Formula, Symmetry, Functional, Result
Ni3Au5 intermetallic, No. 65, r²SCAN, number of electrons in occupied 3d states per Ni atom 8.9; DOS-weighted average of E − EF over occupied Ni 3d states -1.29 eV; number of electrons in occupied 5d states per Au atom 9.7; DOS-weighted average of E − EF over occupied Au 5d states -4.64 eV
BaCaMg17, R3m, r²SCAN, number of electrons in occupied 5p states per Ba atom 6.0; DOS-weighted average of E − EF over occupied Ba 5p states -13.69 eV
Fe2TaSn intermetallic, No. 225, r²SCAN, number of electrons in occupied 3d states per Fe atom 6.9; DOS-weighted average of E − EF over occupied Fe 3d states -2.24 eV; number of electrons in occupied 5d states per Ta atom 4.1; DOS-weighted average of E − EF over occupied Ta 5d states -2.93 eV; number of electrons in occupied 5s states per Sn atom 1.3; DOS-weighted average of E − EF over occupied Sn 5s states -9.29 eV
rubidium bismuth mercury iodide (RbBiHgI6), No. 149, r²SCAN+rVV10, number of electrons in occupied 4p states per Rb atom 6.0; mean energy of the filled rubidium 4p states measured from the valence band edge -9.84 eV; number of electrons in occupied 6s states per Bi atom 2.0; mean energy of the filled bismuth 6s states measured from the valence band edge -9.97 eV; number of electrons in occupied 6p states per Bi atom 2.3; number of electrons in occupied 5d states per Hg atom 10
C10H14AgNO6S, P21, r²SCAN+rVV10, number of electrons in occupied 2p states per N atom 4.1; mean energy of the filled nitrogen 2p states measured from the valence band edge -5.95 eV; number of electrons in occupied 1s states per H atom 0.5; mean energy of the filled hydrogen 1s states measured from the valence band edge -7.20 eV; number of electrons in occupied 3p states per S atom 1.3; mean energy of the filled sulfur 3p states measured from the valence band edge -7.48 eV
Pd4Pt2Sn intermetallic, No. 12, r²SCAN, number of electrons in occupied 4d states per Pd atom 9.3; DOS-weighted average of E − EF over occupied Pd 4d states -2.80 eV; number of electrons in occupied 5d states per Pt atom 9.0; DOS-weighted average of E − EF over occupied Pt 5d states -3.01 eV; number of electrons in occupied 5s states per Sn atom 1.3; DOS-weighted average of E − EF over occupied Sn 5s states -8.40 eV
KTlTeCl6, No. 163, r²SCAN+rVV10, number of electrons in occupied 3p states per K atom 6.0; mean energy of the filled potassium 3p states measured from the valence band edge -12.34 eV; number of electrons in occupied 6s states per Tl atom 2.0; mean energy of the filled thallium 6s states measured from the valence band edge -3.46 eV; number of electrons in occupied 6p states per Tl atom 0.7; number of electrons in occupied 5s states per Te atom 2.0
Ba2Eu2Cu2Ti2O11, No. 123, r²SCAN+U, number of electrons in occupied 5p states per Ba atom 5.9; DOS-weighted average of E − EF over occupied Ba 5p states -11.00 eV; number of electrons in occupied 5d states per Eu atom 1.1; DOS-weighted average of E − EF over occupied Eu 5d states -3.15 eV; number of electrons in occupied 4f states per Eu atom 6.3; DOS-weighted average of E − EF over occupied Eu 4f states -0.96 eV
C16H8F4N2, C2/c, r²SCAN+rVV10, number of electrons in occupied 2p states per C atom 2.7; mean energy of the filled carbon 2p states measured from the valence band edge -4.97 eV; number of electrons in occupied 1s states per H atom 0.7; mean energy of the filled hydrogen 1s states measured from the valence band edge -5.52 eV; number of electrons in occupied 2p states per N atom 3.6; mean energy of the filled nitrogen 2p states measured from the valence band edge -2.94 eV
barium lanthanum tin oxide (Ba3LaSn2O9), No. 164, r²SCAN, number of electrons in occupied 5p states per Ba atom 5.9; DOS-weighted average of E − EF over occupied Ba 5p states -10.88 eV; number of electrons in occupied 5d states per La atom 1.4; DOS-weighted average of E − EF over occupied La 5d states -2.14 eV; number of electrons in occupied 4f states per La atom 0.3; DOS-weighted average of E − EF over occupied La 4f states -1.07 eV
ScCo2Zn10 intermetallic, No. 63, r²SCAN, number of electrons in occupied 3d states per Sc atom 2.2; DOS-weighted average of E − EF over occupied Sc 3d states -1.79 eV; number of electrons in occupied 3d states per Co atom 8.1; DOS-weighted average of E − EF over occupied Co 3d states -1.91 eV; number of electrons in occupied 3d states per Zn atom 10; DOS-weighted average of E − EF over occupied Zn 3d states -7.66 eV
Y2MnIr4Ga3 intermetallic, No. 115, r²SCAN, number of electrons in occupied 4s states per Ga atom 1.2; DOS-weighted average of E − EF over occupied Ga 4s states -7.38 eV; number of electrons in occupied 4p states per Ga atom 2.3; DOS-weighted average of E − EF over occupied Ga 4p states -3.55 eV